Simulation summary

## GaP
r2SCAN results
unit-cell volume (8 atoms): 162.3 Å³